{"formula": "Sc12Os3Br16", "sg": "P-1", "xc": "r²SCAN+rVV10", "total magnetic moment [μB per formula unit]": 4.00}